When BaSrMnTe3 in Cmcm is calculated with r²SCAN+rVV10 shifted to the HSE06 gap, the theoretical blueshift of the absorption onset from the bandgap is 0.48 eV, the direct absorption edge (α = 10 μm⁻¹) is 2.84 eV, the direct-transition absorption coefficient α(589 nm) is 0.00 per μm and the maximum theoretical PV efficiency for a 0.5-micrometer-thick absorber (direct absorption only) is 10.5 %.